First-principles data

* La<sub>5</sub>As<sub>4</sub>Se (C2/m): r²SCAN+rVV10 mean Bader charge on lanthanum atoms 1.66 e, mean Bader charge on arsenic atoms -1.72 e, mean Bader charge on selenium atoms -1.39 e